Nb8InCo7Sr16O48 (space group Fm-3m)
functional: r2SCAN+U
unit cell volume: 3830 Å³
number of atoms in the cell: 320

nickel dioxide (space group Pnnm)
functional: DFT-PBE
unit cell volume (Z = 2): 53.40 Å³
volume per atom: 8.900 Å³

Sb2AlAs3 (space group P3m1)
functional: PBE+D3
remark: doubtful: it relaxed to a cell whose proportions differ from the given one's by over 8%
unit cell volume (6 atoms): 178.1 Å³

Ra7ThB6O18 (space group R-3)
functional: DFT (r2SCAN)
unit cell volume (hexagonal axes, Z = 3): 1613 Å³
volume per atom: 16.80 Å³

Hf2ScN (space group P2_1/m)
functional: DFT (r2SCAN)
unit cell volume (Z = 2): 139.3 Å³

tin dioxide (space group P3_221)
functional: DFT-PBEsol
unit cell volume (9 atoms): 148.0 Å³
volume per atom: 16.45 Å³

PbSn2Nd (space group P4/mmm)
functional: PET-OMat-S (machine-learned potential)
unit cell volume: 113.4 Å³
number of formula units Z: 1
volume per atom: 28.34 Å³

GaZn2Ti3 (space group Cmmm)
functional: DFT (r2SCAN)
unit cell volume: 183.2 Å³
number of formula units Z: 2

thortveitite (Sc2Si2O7) (space group C2/m)
functional: DFT-PBEsol
unit cell volume (Z = 2): 253.7 Å³

TiNbMo2O6 (space group R3)
functional: DFT (r2SCAN)
unit cell volume (hexagonal axes): 333.2 Å³
number of atoms in the cell: 30

EuLa2B2N4 (space group Immm)
functional: DFT (r2SCAN)
unit cell volume (Z = 2): 253.4 Å³
volume per atom: 14.08 Å³

Ni3Nb (space group Fmmm)
functional: DFT (r2SCAN)
unit cell volume: 192.8 Å³
number of atoms in the cell: 16